Simulation summary

Compound; Symmetry; Method; Result
Y2SrGeN4; Cmcm; r²SCAN; "stiffness coefficient c11 273 GPa; stiffness coefficient c12 62.3 GPa; stiffness coefficient c13 64.3 GPa; stiffness coefficient c22 269 GPa; stiffness coefficient c23 69.5 GPa; stiffness coefficient c33 286 GPa"
W2Sc5C7; Cmmm; r²SCAN; "stiffness coefficient c44 131 GPa; stiffness coefficient c55 66.1 GPa; stiffness coefficient c66 93.9 GPa"
InP4N7; Pmn21; r²SCAN; "stiffness coefficient c11 252 GPa; stiffness coefficient c12 63.9 GPa; stiffness coefficient c13 46.8 GPa; stiffness coefficient c22 245 GPa; stiffness coefficient c23 33.0 GPa; stiffness coefficient c33 282 GPa"
Ti3Ta2Nb3; Immm; r²SCAN; "stiffness coefficient c11 166 GPa; stiffness coefficient c12 106 GPa; stiffness coefficient c13 117 GPa; stiffness coefficient c22 163 GPa; stiffness coefficient c23 126 GPa; stiffness coefficient c33 151 GPa"
C4H12AlN; P21/c; r2SCAN+rVV10; stiffness coefficient c46 -1.2 GPa
In3O2F5; Pnma; r²SCAN; "stiffness coefficient c44 35.4 GPa; stiffness coefficient c55 75.2 GPa; stiffness coefficient c66 49.9 GPa"
BiLaO3; Pnma; r²SCAN; "stiffness coefficient c44 57.2 GPa; stiffness coefficient c55 32.6 GPa; stiffness coefficient c66 27.2 GPa"
RhY3O6; R-3; r²SCAN; stiffness coefficient c15 0.6 GPa